DFT results

Compound  Symmetry  Case  Functional  Remark  Result  experimental value
orthorhombic Th3GeSe2  Immm  -  r²SCAN+rVV10  -  DOS at E_F with SOC 0.64 per eV per atom  -
NaFeO3  R-3  -  HSE06 hybrid DFT  -  theoretical energy gap 2.57 eV  -
orthorhombic Sc3PS2  Immm  -  r2SCAN meta-GGA  -  B_0 103 GPa  -
orthorhombic Co2Sn3Pb  Fmm2  cell parameters taken from Rh2Sn3Pb  HSE12  -  theoretical energy gap 0.00 eV  -
Cu4In3Sn3Sb2  R3m  -  MACE-MPA-0 (machine-learned potential)  -  volume per atom 23.1 A^3/atom  -
Ba3CeVS6  R-3c  -  r²SCAN+rVV10  -  local magnetic moment on Ce 0.53 μ_B; local magnetic moment on V 2.09 μ_B  -
NH4ZnBP2O8  P-1  -  r2SCAN meta-GGA  -  formation energy relative to the convex hull 0.0 meV/atom; atomization energy per atom 4.83 eV/atom; mass per unit volume 2.68 g/cm^3  density = 2.687 g/cm³ (triclinic, X-ray density)
periclase (MgO)  -  Ga_{Mg}–Li_{Mg} pair  HSE06 hybrid DFT  -  transition level ε(+/0) measured from the VBM 0.04 eV; transition level ε(+/0) measured down from the CBM 6.50 eV; transition level ε(0/2-) measured from the VBM 6.10 eV; transition level ε(0/2-) measured down from the CBM 0.44 eV  -
K2SnCl6  P21/c  -  r²SCAN+rVV10  -  single-crystal elastic constant C46 1.7 GPa  -
rhombohedral CsAcS2  R-3m  -  HSE06 hybrid DFT  -  theoretical smallest direct band-gap energy E_g,dir 3.68 eV; theoretical E_g (with SOC) 3.50 eV  -
La2O2(O2)  C2/m  -  r2SCAN meta-GGA  -  n-type DOS effective mass 1.7 m_0; effective density of states in the conduction band at 300 K 5.6e+19 cm⁻³; spacing of the two lowest CBs 0.57 eV; hole effective mass 2.6 m_0; valence band DOS mass 3.9 m_0; VB effective density of states at 300 K 1.9e+20 cm⁻³  -
monoclinic Ba4RhAu  C2/c  -  r²SCAN+rVV10  -  density of states at the Fermi energy 0.55 per eV per atom  -
Bi(0001) on Al2O3(0001) (corundum structure)  -  -  r²SCAN+rVV10  -  interlayer distance at the interface 2.57 angstrom  -
Ga2AsSb (110) contacted by LaPt2  -  -  r²SCAN with HSE06 band edges  this method failed its lab check  n-type Schottky barrier 0.09 eV; p-type Schottky barrier 0.32 eV  -
hexagonal SrLaGa4  P6/mmm  -  r2SCAN meta-GGA  -  magnitude of e²qQ/h at the La site 27.7 MHz; maximum lanthanum nuclear quadrupole resonance (NQR) frequency 5.94 MHz; zz component of the Ga electric-field-gradient tensor in its principal axis system 1.99 ×10²¹ V/m²; EFG asymmetry (Ga) 0.00; magnitude of e²qQ/h at the Ga site 8.25 MHz; maximum gallium nuclear quadrupole resonance (NQR) frequency 4.12 MHz  -
tetragonal Ba2CdN2  I4/mmm  -  r2SCAN meta-GGA  -  volume per atom 24.1 A^3/atom  -
rhombohedral In3GaAs3Sb  R3m  -  MACE-MPA-0 (machine-learned potential)  -  lowest Γ-point phonon frequency excluding acoustic modes (imaginary reported as negative) 33.15 cm⁻¹  -
orthorhombic Rb2ZnH4 (1 0 0) surface  Pnma  outermost layer Rb, subsurface H, from the bulk band edges  HSE06 hybrid DFT  -  surface electron affinity -0.78 eV  -
tetragonal AgAuZnSiSe4  I-4  -  r²SCAN-L  doubtful: the gap is so narrow that the bands may be inverted  conduction-band effective mass 0.07 m_0  -
trigonal Rb3SrCr2Cl9  P-3m1  -  r²SCAN+U+rVV10  -  minimum chromium–chlorine bond distance d_min 2.47 angstrom; minimum strontium–chlorine bond distance d_min 2.78 angstrom; minimum rubidium–chlorine bond distance d_min 3.53 angstrom  -
tetragonal Ba2Ag2TeSeF2  P4mm  -  HSE06 hybrid DFT  -  theoretical smallest direct band-gap energy E_g,dir 2.23 eV; theoretical E_g (with SOC) 2.04 eV; theoretical smallest direct gap including spin–orbit coupling (SOC) 2.04 eV  -
orthorhombic Sc2SnS4 (1 0 1) surface  Pnma  -  r2SCAN meta-GGA  -  surface energy σ 0.63 J/m^2  -
orthorhombic LaInSe2  Pmn2_1  -  r2SCAN meta-GGA  doubtful  directionally averaged lattice thermal conductivity κ_L at 300 K 1.192 W m⁻¹ K⁻¹; mean phonon thermal conductivity κ_ph at 300 K, excluding phonon-isotope scattering 1.195 W m⁻¹ K⁻¹  -
rhombohedral RbNa2NpCl6  R3  -  r²SCAN+rVV10  -  formation energy relative to the convex hull 62 meV/atom; atomization energy per atom 3.88 eV/atom; mass per unit volume 3.35 g/cm^3; E_form (SOC) -2.264 eV/atom  -